With HSE06+D3, we obtain for rhombohedral AlInSe3 (R3m) a conventional cell volume (hexagonal axes, 15 atoms) of 374.1 Å³ and a volume per atom of 24.94 Å³. Calculations on cubic KFeO3 (Fd-3m) with PBE yield a conventional cell volume (80 atoms) of 1002 Å³. With r2SCAN, we obtain for rhombohedral Gd2PtAl6Si4 (R-3m) a conventional cell volume (hexagonal axes, Z = 3) of 765.6 Å³ and a volume per atom of 19.63 Å³. With r2SCAN, we obtain for monoclinic AgHg2InSe2S2 (Cm) a conventional cell volume (32 atoms) of 864.4 Å³. Calculations on rhombohedral ordered Rb1.5KLi0.5P (R-3m) with PBEsol yield a conventional cell volume (hexagonal axes) of 752.2 Å³, a number of atoms in the cell of 24 and a volume per atom of 31.34 Å³. With r2SCAN, we obtain for tetragonal SrMg3La2 (P4/mmm) a conventional cell volume (6 atoms) of 199.4 Å³ and a volume per atom of 33.23 Å³. Calculations on BaSr2V6O18 (C222) with PBE+U yield a conventional cell volume (54 atoms) of 853.2 Å³ and a volume per atom of 15.80 Å³. With r2SCAN+rVV10, we obtain for monoclinic TlSr2Cl5 (P2_1/c) a conventional cell volume (Z = 4) of 872.3 Å³. With HISS, we obtain for tetragonal Ir2ZnAl (I4/mmm) a conventional cell volume of 106.0 Å³, a number of atoms in the cell of 8 and a volume per atom of 13.24 Å³. Calculations on MoN (P63mc) with PBEsol yield a conventional cell volume of 45.99 Å³, a number of formula units Z of 2 and a volume per atom of 11.50 Å³. Calculations on monoclinic SnHfNb2S8 (P2/m) with HSE06+D3(BJ) yield a conventional cell volume (12 atoms) of 239.1 Å³. Calculations on 3R-CuInO2 with LDA yield a conventional cell volume (hexagonal axes, 12 atoms) of 160.8 Å³. With vdW-DF-cx, we obtain for monoclinic Na5InSe4 (P2_1/m) a conventional cell volume of 533.4 Å³ and a number of atoms in the cell of 20. With r2SCAN, we obtain for trigonal Cd3S2Te (P3m1) a conventional cell volume of 170.6 Å³ and a number of atoms in the cell of 6. Calculations on tetragonal PtAg3 (P4/mmm) with PBEsol yield a conventional cell volume of 64.42 Å³ and a number of atoms in the cell of 4. With PBE, we obtain for Ba4Ga4SnSe12 (P-421c) a conventional cell volume (42 atoms) of 1272 Å³. With PBEsol, we obtain for Ba2SrAg (P4/mmm) a conventional cell volume of 173.1 Å³ and a number of formula units Z of 1. Calculations on B20 NiSi with PBEsol yield a conventional cell volume (Z = 4) of 89.21 Å³. With PET-OMAD-S (machine-learned potential), we obtain for Hf2Ta3Pt (R-3m) a conventional cell volume (hexagonal axes, Z = 3) of 337.2 Å³ and a volume per atom of 18.73 Å³. Calculations on Ta2Ag (Fmmm) with r2SCAN yield a conventional cell volume of 212.5 Å³ and a number of formula units Z of 4. Calculations on hexagonal ZnSnN2 (P-6m2) with rev-vdW-DF2 yield a conventional cell volume (Z = 1) of 53.91 Å³. Calculations on monoclinic Rb2NbBr2I4 (C2/m) with PBEsol yield a conventional cell volume of 662.1 Å³, a number of formula units Z of 2 and a volume per atom of 36.78 Å³. Calculations on rhombohedral BaHfH6 (R-3m) with PET-OMAD-S (machine-learned potential) yield a conventional cell volume (hexagonal axes) of 211.2 Å³ and a number of atoms in the cell of 24. Calculations on trigonal TlMgGaCl6 (P312) with vdW-DF2 yield a conventional cell volume (Z = 1) of 260.6 Å³.